First-principles data

With GGA-PBE, we obtain for MoAu3 (Fm-3m) (remark: not the ground state; doubtful: the cell and its end members may not have kept one structure) a mixing enthalpy (reference states: Mo and Au, both in space group Im-3m) of 368.7 meV atom⁻¹.